At the PBE level, LuSF [P-3m1] shows a volume of the conventional unit cell of 225.0 Å³ and a number of formula units Z of 4.
According to r2SCAN, HfTiNi2H6 [Amm2] has a unit cell volume (20 atoms) of 144.4 Å³ and a volume per atom of 7.220 Å³.
At the PBE level, Na2Si2O5 [P4/mmm] shows a unit cell volume (Z = 1) of 89.55 Å³ and a volume per atom of 9.950 Å³.
At the CHGNet 0.3.0+D3(BJ) (machine-learned potential) level, cadmium iodide (CdI2) [R-3m, rhombohedral] shows a unit cell volume (hexagonal axes) of 966.7 Å³, a number of formula units Z of 9 and a volume per atom of 35.81 Å³.
At the SevenNet-l3i5 (machine-learned potential) level, CaYPt2 [Fm-3m] shows a cell volume V of 340.9 Å³ and a number of formula units Z of 4.
At the r2SCAN+rVV10 level, NaLiTaNbO6 [R3, rhombohedral] shows a unit cell volume (hexagonal axes) of 336.9 Å³, a number of formula units Z of 3 and a volume per atom of 11.23 Å³.
According to PBE, tungsten selenide (WSe3) [P4/nmm, tetragonal] has a cell volume V (Z = 2) of 304.1 Å³ and a volume per atom of 38.01 Å³.
According to PBE+U, sodium manganese tin fluoride (NaMnSn2F11) [C2/m, monoclinic] has a volume of the conventional unit cell of 447.9 Å³, a number of atoms in the cell of 30 and a volume per atom of 14.93 Å³.
At the MS2 level, MnCuGa2 intermetallic [P4/mmm, tetragonal] shows a volume of the unit cell of 52.54 Å³ and a number of atoms in the cell of 4.
At the PET-OMat-S (machine-learned potential) level, chromium arsenide (Cr2As) [P4/nmm, tetragonal] shows a conventional cell volume (Z = 2) of 80.12 Å³.
At the GFN1-xTB (tight binding) level, bcc Pd shows a conventional cell volume (2 atoms) of 31.58 Å³.
According to r2SCAN, YOs4Sb12 [Im-3] has a unit cell volume of 818.7 Å³, a number of atoms in the cell of 34 and a volume per atom of 24.08 Å³.
According to PW91, cubic PbHfO3 [Pm-3m, cubic] has a unit-cell volume of 72.12 Å³ and a number of formula units Z of 1.
At the OFR2 level, hafnium tantalum oxide (Hf3TaO) [Pm-3m, cubic] shows a unit cell volume (5 atoms) of 85.23 Å³.
According to SevenNet-l3i5 (machine-learned potential), HfZrTi2O8 [I-4m2] has a volume of the conventional unit cell (24 atoms) of 299.6 Å³ and a volume per atom of 12.48 Å³.
At the r2SCAN level, titanium platinum silicide (TiPtSi2) [Pmmm, orthorhombic] shows a unit cell volume (Z = 1) of 56.51 Å³ and a volume per atom of 14.13 Å³.